Calculated properties

r2SCAN+rVV10 run on CsNaTiO3 (Cmcm, No. 63) finished: net spin moment = 0.00 μ_B/atom
HSE run on RbTaTeO6 (Imma, No. 74) finished: net spin moment = 0.00 μ_B/atom
mTASK run on CaUSi4 (Pmma, No. 51), 2/2 superlattice (remark: not the ground state) finished: net spin moment = 0.43 μ_B/atom
r²SCAN run on Li6Eu5Sn9 (Cmcm, No. 63) finished: net spin moment = 0.37 μ_B/atom
r2SCAN+U run on Ba2Ni(OH)6 (P2_1/c, No. 14) finished: net spin moment = 0.00 μ_B/atom
r2SCAN+rVV10 run on Be(BH4)F (Cmc2_1, No. 36) finished: net spin moment = 0.00 μ_B/atom
r²SCAN run on Zn3Ge7P6 (P-42m, No. 111) finished: net spin moment = 0.00 μ_B/atom
r²SCAN run on Ti2CrCo (P4/mmm, No. 123) finished: net spin moment = 0.20 μ_B/atom
r²SCAN run on CoFe2Se4 (Cm, No. 8) finished: net spin moment = 0.15 μ_B/atom
r2SCAN+U run on CrOF3 (P41) finished: net spin moment = 0.20 μ_B/atom
r²SCAN run on Zr2Mn2GaGeC2 (P-6m2, No. 187), 1/1 superlattice finished: net spin moment = 0.76 μ_B/atom
r²SCAN run on Ba2SrSbO6 (R-3, No. 148) finished: net spin moment = 0.10 μ_B/atom